DFT results

According to r2SCAN, quasi-harmonic to first order, at constant pressure, with the electrons' part, if any, yttrium thorium boride (YThB₅) (Pnma) has a heat capacity at constant pressure at room temperature (r2SCAN) of 116.9 J/(mol K). At the r2SCAN+rVV10 level, amorphous SiB₁.₉₅₈N₁.₂₀₈ (density 2.443 g/cm³) (remark: a learned potential made the glass) shows a S_vib at room temperature of 1.26 k_B per atom and a zero-point energy of 116 meV atom⁻¹. According to r²SCAN, Ca2In8Al (P4/mmm) has a cohesive energy Ec of 2.72 eV per atom, a density of states at the Fermi level of 0.39 per eV per atom, a bare Sommerfeld coefficient of 10.0 mJ/(mol K²) and a ρ of 6.02 g/cm3. According to r²SCAN, β-mercuric chromate (HgCrO4) has a Cv(50 K) of 36.0 J/(mol K), a Cv(100 K) of 63.6 J/(mol K), a Cv(200 K) of 95.4 J/(mol K), a Cv(298 K) of 113.4 J/(mol K), a Cv(600 K) of 136.2 J/(mol K) and a Cv(1000 K) of 144.0 J/(mol K).